Formula	Symmetry	Method	Result
Sc1 Zr7	Immm	PBEsol	volume of the unit cell (16 atoms) 359.8 Å³; volume per atom 22.49 Å³
ordered Sn0.5Ge1.5C	P3m1	PET-OMAD-S (machine-learned potential)	volume of the unit cell 100.1 Å³; number of atoms in the cell 6
C1 N1 V1 Zr1	P3m1	PBEsol	volume of the unit cell 42.30 Å³; number of atoms in the cell 4
Ti3AlGe	Pm-3m	WC	volume of the unit cell (5 atoms) 99.15 Å³
ordered AgIn0.5Ga0.5O2	R-3m	r2SCAN	volume of the unit cell (hexagonal axes, 24 atoms) 319.9 Å³
Bi1 Mg1 O3	R-3	MACE-MPA-0 (machine-learned potential)	volume of the unit cell (hexagonal axes) 417.8 Å³; number of atoms in the cell 30; volume per atom 13.93 Å³
Pt4 Ti1	R-3m	PBEsol	volume of the unit cell (hexagonal axes, 15 atoms) 225.4 Å³
O6 Ru1 W1 Y1	Pna21	r2SCAN	volume of the unit cell 424.4 Å³; number of atoms in the cell 36
Ga2 Se5	C2/m	LDA	volume of the unit cell 323.9 Å³; number of atoms in the cell 14
ZrNiCuZn	F-43m	PBEsol	volume of the unit cell 224.3 Å³; number of atoms in the cell 16; volume per atom 14.02 Å³
Bi2 Ca1 O5	P21/c	r2SCAN	volume of the unit cell (Z = 4) 584.3 Å³; volume per atom 18.26 Å³
Ag2 Pt5 Rh2	Imm2	HSE06	volume of the unit cell (Z = 2) 274.6 Å³; volume per atom 15.26 Å³
H1 O5 Sr1 V1 Zn1	P212121	r2SCAN+rVV10	volume of the unit cell (Z = 4) 422.6 Å³
Al3 Pb2	Immm	PBEsol	volume of the unit cell 225.3 Å³; number of atoms in the cell 10
Al1 N2 Y1	P4/mmm	PW91	volume of the unit cell 49.04 Å³; number of formula units Z 1
Ag2 Al1 O4 Sc1	P2/m	r2SCAN	volume of the unit cell 98.88 Å³; number of atoms in the cell 8
Cd1 Cu1 La2 Si2	P-6m2	MS-PBEl	volume of the unit cell (6 atoms) 139.4 Å³
CaMg7Ge4	P-43m	PBEsol	volume of the unit cell 269.6 Å³; number of formula units Z 1
Co1 Ru1 Sb2 Si2	R3m	PBEsol	volume of the unit cell (hexagonal axes) 308.3 Å³; number of formula units Z 3
Al5 Co6 Mn1	P-3m1	r2SCAN	volume of the unit cell 136.7 Å³; number of formula units Z 1
Cu2 Ge1 Se3	C2	r2SCAN	volume of the unit cell (Z = 4) 521.8 Å³; volume per atom 21.74 Å³
Ge1 Ni1 Pd1	P4/nmm	SevenNet-0 (machine-learned potential)	volume of the unit cell (Z = 2) 83.29 Å³; volume per atom 13.88 Å³
Mo1 N5 Zr3	Pnma	r2SCAN	volume of the unit cell 420.5 Å³; number of atoms in the cell 36
C1 N2 Ta3 W1	Imm2	PET-OMAD-S (machine-learned potential)	volume of the unit cell (Z = 2) 161.5 Å³; volume per atom 11.53 Å³